Simulation summary

| Compound | Space group | Case | Method | Remark | Result |
|---|---|---|---|---|---|
| BiCuTiO₄ | P2₁/c, no. 14 | - | r2SCAN+rVV10 | - | mass density 7.62 g/cm³; energy above the lowest-energy combination of other phases 51 meV atom⁻¹; atomization energy per atom 5.31 eV/atom |
| Ni₄AlGe | Pmc2₁, no. 26 | - | r2SCAN | - | interband part of Im ε(ω) at a photon energy of 3 eV 9.1; interband part of Im ε(ω) at a photon energy of 5 eV 9.9 |
| Bi2ZnCrO6 | P1 | - | r2SCAN+U | - | valence band effective density of states Nv at 300 K 1.4e+20 cm⁻³; energy offset ΔE to the next same-spin valence band 0.33 eV; energy spacing ΔE between the α- and β-spin valence-band tops 0.60 eV |
| RhVO4 | P43 | - | r2SCAN+U | - | cell volume per atom 10.3 Å³ per atom |
| Ba₄BiSbO | I4mm, no. 107 | temperature: 600 K | r2SCAN+rVV10 | - | cubic-to-harmonic force ratio in percent at classical thermal displacements 27; four-phonon share of heat-carrying phonon scattering in per cent 15; percent of lattice heat conduction due to interband phonon tunneling 19 |
| RbTaS₂ | P6₃/mmc, no. 194 | wavelength: 850, thickness: 1500, diameter: 20, bias: 2, gap: HSE06, bands: hse06 | a photodiode's simulation (drift-diffusion, with HSE06's gap and carriers and r2SCAN+rVV10's spectrum) | - | photodiode f_3dB 5.50 GHz; QE at 850 nm 100 %; efficiency-bandwidth product 5.50 GHz; photodiode saturation current density 316.9 A/cm² |
| Zr₂Au | C2/m, no. 12 | - | r2SCAN | - | zirconium 4d density of states at the Fermi energy per eV per zirconium atom 0.87; gold 5d density of states at the Fermi energy per eV per gold atom 0.070 |
| stannite-type Cu₂ZnSiS₄ | - | - | r2SCAN | - | 3d orbital population per Cu atom (occupied states) 9.8; VBM-referenced center of mass of the occupied Cu 3d partial DOS -1.84 eV; 3d orbital population per Zn atom (occupied states) 10; VBM-referenced center of mass of the occupied Zn 3d partial DOS -7.50 eV; 3p orbital population per Si atom (occupied states) 2.2; 3p orbital population per S atom (occupied states) 4.9 |
| bilayer with WSi₂N₄ on top of GaGeTe | - | - | HSE06 with r2SCAN's spin-orbit shift | - | computed bandgap of GaGeTe 1.58 eV; computed bandgap of WSi₂N₄ 2.73 eV |
| TiNi4Ir | F-43m | - | r2SCAN | - | magnitude of the Ti spin magnetic moment with spin-orbit coupling 0.27 Bohr magnetons; magnitude of the Ni spin magnetic moment with spin-orbit coupling 0.43 Bohr magnetons; magnitude of the Ir spin magnetic moment with spin-orbit coupling 0.33 Bohr magnetons; net μ_spin (SOC) 1.49 μB per formula unit |
| Rb₃Cr₃Te₅S | Cm, no. 8 | - | r2SCAN | - | computed Eg 0.69 eV |
| interface between Sb and InAlP₂ (001) | - | - | r2SCAN | - | specific interface energy γi 0.628 J/m^2 |
| BaCaMn₂O₅ | P4/mmm, no. 123 | - | r2SCAN+U | - | distance between the nearest manganese and oxygen atoms 1.93 angstrom; distance between the nearest calcium and oxygen atoms 2.45 angstrom; distance between the nearest barium and oxygen atoms 2.71 angstrom |
| InₓAl₁₋ₓSb (x = 0.75)/InₓGa₁₋ₓSb (x = 0.875) heterojunction (substrate: InSb(001)) | - | - | HSE06 + SOC | a layer has next to no gap | barrier height for electrons going from In₀.₇₅Al₀.₂₅Sb to In₀.₈₇₅Ga₀.₁₂₅Sb -0.322 eV; barrier height for holes going from In₀.₇₅Al₀.₂₅Sb to In₀.₈₇₅Ga₀.₁₂₅Sb -0.089 eV; computed bandgap of In₀.₇₅Al₀.₂₅Sb 0.387 eV; computed bandgap of In₀.₈₇₅Ga₀.₁₂₅Sb -0.024 eV |
| Rb2SiSb2 | Ibam | - | HSE06 | - | cell volume per atom 39.6 Å³ per atom |
| K₂LaSbTe₃S | Pm, no. 6 | - | r2SCAN+D3(BJ)+SOC | doubtful | effective mass of electrons 0.33 m_e |